Task: estimate the MACE-MPA-0 (machine-learned potential) result for tetragonal AuIn3P2Se2 (P-4m2, No. 115).
Answer: energy of formation -0.27 eV/atom